When Mg4HgTe5 [R-3m] (at 2 GPa) is calculated with TASK, the near-Fermi-level density of states (DOS, window half-width ≈ 0.2 eV) is 0.066 states/eV per atom. We ran r2SCAN meta-GGA on orthorhombic K$_{2}$CdO$_{2}$ [Pbcn] and found that its ω$_{LO}$,max is 478 cm-1. We ran r2SCAN meta-GGA on PuNi3-type YIr$_{3}$ and found that its unscreened Drude ħω_p is 3.12 eV, its minimum Drude plasma frequency over polarization directions is 2.98 eV, its lowest plasmon frequency is 14.93 eV, its LSPR quality factor −ε′/ε″ (λ = 633 nm) is 0.32, its solar absorptance α$_{s}$ (opaque) is 35 % and its luminous transmittance T$_{lum}$ for a 10 nm thin film is 16 %. We ran r2SCAN+rVV10 on HgIn2ThI6 [R3, rhombohedral] and found that its main component V$_{zz}$ of the EFG tensor at Th is 3.86 ×10²¹ V/m², its asymmetry parameter η of the Th EFG tensor is 0.00, its magnitude of e²qQ/h at the Th site is 290 MHz and its highest Th NQR frequency is 87.1 MHz. When triclinic Mg$_{4}$Ag$_{3}$Ga$_{5}$ [P-1] is calculated with r2SCAN meta-GGA, the bare plasma frequency ω$_{pl}$ is 5.60 eV, the root-mean-square Fermi velocity is 8.95 ×10⁵ m/s, the ρλ is 14.8 ×10⁻¹⁶ Ω m², the min. plasma freq. is 4.66 eV, the ħω_p (max) is 6.45 eV and the figure of merit ρλ along the optimal transport axis is 11.7 ×10⁻¹⁶ Ω m². We ran GGA-PBEsol on rhombohedral Li$_{2}$AuInCl$_{6}$ [R3] and found that its K$_{0}$ is 24 GPa. We ran r2SCAN meta-GGA on TbFe4Al8 [I4/mmm, tetragonal] and found that its Tb local moment (4f moments not included) is -0.10 μB and its Fe local moment (4f moments not included) is 2.01 μB. When CoIn2GeO6 [R3] is calculated with r2SCAN+U and HSE06, the ω$_{LO}$,max is 672 cm-1. When monoclinic Li$_{4}$PbMnO$_{6}$ [C2] is calculated with r2SCAN+U, the bulk-to-shear modulus ratio is 1.94, the longitudinal wave velocity is 5.35 km s⁻¹, the S-wave velocity V$_{S}$ is 2.96 km s⁻¹, the average speed of sound is 3.29 km s⁻¹, the θ$_{Debye}$ is 460 K and the κ$_{min}$ is 1.4 W/(m K). We ran r2SCAN meta-GGA on tetragonal ScNiPtZn [I-4m2] and found that its density of states at the Fermi energy is 0.33 per eV per atom. We ran r2SCAN meta-GGA on monoclinic KCuTiTeSeS [P2$_{1}$/m] and found that its 5s orbital population per Te atom (occupied states) is 1.8, its occupied Te 5s band center relative to the valence band maximum is -11.31 eV, its 5p orbital population per Te atom (occupied states) is 4.6, its occupied Te 5p band center relative to the valence band maximum is -2.73 eV, its 4p orbital population per Se atom (occupied states) is 4.9 and its occupied Se 4p band center relative to the valence band maximum is -3.57 eV. When hexagonal CaZn$_{2}$Ga$_{3}$ [P6/mmm] is calculated with r2SCAN meta-GGA, the density of states at the Fermi energy is 0.32 per eV per atom. When tetragonal MgAg$_{2}$TiS$_{4}$ [I-4] is calculated with PET-OMat-S+D3(BJ) (machine-learned potential), the K$_{0}$ is 63 GPa. We ran HSEsol on the (010) surface of V5Ir [Cmmm] (12.5 Å film) and found that its calculated band-gap energy is 0.0 eV. We ran GGA-PBEsol on monoclinic Zn$_{2}$Si$_{2}$PAs$_{3}$ [C2] (+3% biaxial strain in (001), no Poisson relaxation) and found that its minimum optical phonon frequency ω$_{min}$ at the Γ point (imaginary modes negative) is 82.51 cm-1. When cubic PdPtCuSn [F-43m] is calculated with r2SCAN meta-GGA, the reflectance dip wavelength is 410 nm and the reflectance at the dip is 24 %. We ran r2SCAN meta-GGA on tetragonal Ca$_{4}$SbAsO [I4mm] and found that its 5s orbital population per Sb atom (occupied states) is 1.8, its occupied Sb 5s band center relative to the valence band maximum is -8.29 eV, its 5p orbital population per Sb atom (occupied states) is 5.0, its occupied Sb 5p band center relative to the valence band maximum is -1.35 eV, its 4s orbital population per As atom (occupied states) is 1.8 and its occupied As 4s band center relative to the valence band maximum is -9.46 eV. When In4NAs3 [P3m1] (at 3 GPa) is calculated with r2SCAN+SOC, the near-Fermi-level density of states (DOS, window half-width ≈ 0.2 eV) is 0.065 states/eV per atom. When tetragonal RuCoNiAl$_{3}$ [P4mm] is calculated with HSE03, the minimum optical phonon frequency ω$_{min}$ at the Γ point (imaginary modes negative) is 138.2 cm-1. We ran PET-MAD-S 1.6 (machine-learned potential) on orthorhombic CdZrZnSn [Pmmm] (remark: without LO-TO splitting) and found that its highest-frequency Γ mode without LO–TO splitting is 207 cm-1. We ran r2SCAN meta-GGA on orthorhombic Mn$_{4}$SiB$_{2}$ [Cmmm] and found that its modulus of rigidity is 99 GPa and its elastic modulus (E) is 231 GPa. When a Sr-for-Al substitution ($\mathrm{Sr_{Al}}$) in melt-quenched amorphous Al$_{2}$O$_{3}$ (average over sites) is calculated with HSE06 hybrid DFT (remark: this method failed its lab check; a learned potential made the glass), the (-1/0) thermodynamic transition level above the valence band edge is 1.07 eV and the (-1/0) thermodynamic transition level below the conduction band edge is 4.39 eV. We ran rMS-RPBEl on orthorhombic MgCuPdAu [Pmmm] and found that its near-Fermi-level density of states (DOS, window half-width ≈ 0.2 eV) is 0.202 states/eV per atom and its average electron speed at the Fermi level is 8.243 10⁵ m/s. We ran r2SCAN meta-GGA on monoclinic ZrNb$_{4}$Mo [C2/m] and found that its density of states at the Fermi energy is 1.19 per eV per atom. When BaSrTe2 [R-3m] is calculated with r2SCAN with spin–orbit coupling, the σ/τ at zero doping and T = 900 K is 0.00019 ×10¹⁸ per Ω m s. When monoclinic K$_{2}$PbUSe$_{4}$ [P2/m] is calculated with r2SCAN+rVV10, the energy above hull (E$_{hull}$) is 0.0 meV per atom, the cohesive energy of the solid is 4.10 eV/atom, the density is 5.72 g cm⁻³ and the formation enthalpy with spin-orbit coupling is -1.350 eV/atom. We ran r2SCAN meta-GGA on monoclinic YbO(OH) [P2$_{1}$/m] and found that its 1s orbital population per H atom (occupied states) is 0.3 and its occupied H 1s band center relative to the valence band maximum is -6.52 eV. We ran PET-MAD-S 1.6 (machine-learned potential) on monoclinic Pb$_{5}$SnTe$_{6}$ [C2/m] (under biaxial strain of +2.25% in the (100) plane) and found that its minimum optical phonon frequency ω$_{min}$ at the Γ point (imaginary modes negative) is -31.34 cm-1. We ran GGA-PBEsol on monoclinic Na$_{2}$LiAs$_{9}$ [C2/m] and found that its minimum optical phonon frequency ω$_{min}$ at the Γ point (imaginary modes negative) is -73.97 cm-1. We ran PBEsol+DMFT on rhombohedral SrCaIrRh$_{3}$ [R3m] (+3% biaxial strain in (11-20), no Poisson relaxation) and found that its largest lasting magnetic moment of any d shell in the paramagnetic regime is 0.151 μB, its highest instantaneous on-site magnetic moment of the d electrons is 1.190 μB and its mass enhancement factor is 1.190. We ran r2SCAN meta-GGA on tetragonal AgHg$_{2}$GaS$_{4}$ [I-42m] (at 300 kelvin) and found that its intragrain lattice thermal conductivity along a for a grain size of 100 nm is 0.40 W/(m K), its phonon thermal conductivity in the b direction inside one 100 nm grain is 0.40 W/(m K) and its intragranular κ$_{lat}$ along the c axis (grain size 100 nm) is 0.27 W/(m K). When an Al–Si defect pair ($\mathrm{Al_{C}}$–$\mathrm{Si_{C}}$) in diamond (C) is calculated with r2SCAN meta-GGA, the metastable (-2/-1) thermodynamic transition level above the valence band edge is 4.39 eV and the metastable (-3/-2) thermodynamic transition level above the valence band edge is 4.71 eV.